Calculated properties

EAM (force field) gives Ta3Co2Cu [P4/mmm] (remark: doubtful: it relaxed to a cell whose proportions differ from the given one's by over 8%) a volume of the unit cell of 83.80 Å³ and a number of formula units Z of 1. SevenNet-l3i5 (machine-learned potential) gives KLa2RuO6 [C2/m] (remark: not the ground state) a unit-cell volume (Z = 2) of 311.9 Å³ and a volume per atom of 15.59 Å³. r2SCAN+rVV10 predicts that Tl4ScIn3S8 [Cc] has a unit cell volume of 1757 Å³, a number of formula units Z of 4 and a volume per atom of 27.46 Å³. r²SCAN gives LuScCu2O2S2 [P4mm] a volume of the unit cell (Z = 1) of 113.1 Å³. MACE-MPA-0 (machine-learned potential) predicts that Hf4PdZn [Cmmm] has a conventional cell volume of 235.7 Å³ and a number of atoms in the cell of 12. PET-OMat-S (machine-learned potential) gives Ta4CoNi [Cccm] a cell volume V (Z = 4) of 373.7 Å³. r²SCAN predicts that Li5CrMn3Sb4 [Cm] has a cell volume V (26 atoms) of 541.8 Å³. r2SCAN+rVV10 predicts that Tl3Zn2Ta3O14 [R-3m] has a volume of the unit cell (hexagonal axes) of 818.4 Å³, a number of formula units Z of 3 and a volume per atom of 12.40 Å³.